strontium gallium tantalate (I4/m), (101) face, terminated by half a plane of Ga, with O beneath by DFT-r2SCAN => Ga surface-atom displacement along the outward normal, referenced to the slab center -0.65 angstrom
Ca8Ir2Pt (Cm) by DFT-r2SCAN => n(Ir 5d) per atom summed over filled states 8.9, EF-referenced center of mass of the occupied Ir 5d partial DOS -1.87 eV, n(Pt 5d) per atom summed over filled states 9.6, EF-referenced center of mass of the occupied Pt 5d partial DOS -2.88 eV
Ba24HgZr5O36 (P-3) by r2SCAN0 => magnetic moment per atom 0.0 μB/atom
NpBr3 (P63/m) by DFT-HSE06 => theoretical VBM–CBM gap 3.6 eV
TiNbAl2 (P4/mmm), superlattice period 2 + 2 by DFT-HSE06 => bulk modulus B 139 GPa
tetragonal AlInAs2(112) [zincblende (110)]/cubic CdSe(110) junction, fit 2 by r2SCAN+rVV10 with HSE06 band edges (remark: not checked against measurements) => hole barrier from AlInAs2 into CdSe 0.62 eV, electron barrier from CdSe into AlInAs2 0.63 eV
BaSn2I6 (R-3m) by r2SCAN+rVV10 => hole effective mass in the ab plane 1.1 mₑ
Re2O5(SO4)2 (Pba2) by r2SCAN+rVV10 and r2SCAN => elastic tensor component C44 21.1 GPa, elastic tensor component C55 15.8 GPa, elastic tensor component C66 40.0 GPa
Sc2PdAu (P4/mmm) by DFT-r2SCAN => hyperbolic spectral bandwidth Δ(ħω) 0.00 eV, average interband ε₂ between 800 and 2500 nm 10
Bi3SbTe6 (R-3m), holes by HSE06 + spin-orbit coupling => S (900 K, doping 1e+18 cm⁻³) 11 μV/K, S (900 K, doping 1e+19 cm⁻³) 39 μV/K, S (900 K, doping 1e+20 cm⁻³) 168 μV/K, S (900 K, doping 1e+21 cm⁻³) 83 μV/K
lead tetraborate (Pmn21), missing B atom (VB), 4b lattice site, (x, y, z) = (0.25, 0.82, 0.97), growth limit where this defect forms most easily by r2SCAN with HSE06 band edges (remark: further charges may be stable) => charge-state +3 formation energy (EF at the VB maximum) 3.27 eV, charge-state +2 formation energy (EF at the VB maximum) 3.64 eV, charge-state +1 formation energy (EF at the VB maximum) 3.62 eV, charge-state 0 formation energy (EF at the VB maximum) 4.62 eV, charge-state -1 formation energy (EF at the VB maximum) 5.59 eV, charge-state -2 formation energy (EF at the VB maximum) 7.27 eV
LaAuS2 (Pnnm) by r2SCAN+rVV10 => theoretical smallest direct band-gap energy Eg,dir 1.85 eV, theoretical band gap with SOC 1.55 eV
Y3GeTe2 (C2/m) by r2SCAN+rVV10 => DOS at EF with SOC 0.33 per eV per atom
CuCr3(PO4)4 (Pm) by r2SCAN+U => n(Cu 3d) per atom summed over filled states 9.1, centroid of the occupied Cu 3d PDOS (E_VBM = 0) -3.48 eV, n(Cr 3d) per atom summed over filled states 4.0, centroid of the occupied Cr 3d PDOS (E_VBM = 0) -2.71 eV, n(P 3p) per atom summed over filled states 1.0, centroid of the occupied P 3p PDOS (E_VBM = 0) -5.85 eV
Ni2Zn3Ge (Fd-3m) by DFT-r2SCAN => Zn NQCC (absolute value) 17.6 MHz, highest zero-field quadrupole resonance frequency of the Zn nuclei 5.22 MHz, main component Vzz of the EFG tensor at Ge -13.5 ×10²¹ V/m², Ge quadrupolar asymmetry parameter ηQ 0.00, Ge NQCC (absolute value) 63.9 MHz, highest zero-field quadrupole resonance frequency of the Ge nuclei 10.6 MHz
NaVMoO6 (Cm) by DFT-r2SCAN => distance to the convex hull 9 meV per atom, energy of cohesion 5.47 eV atom⁻¹, mass per unit volume 3.81 g/cm^3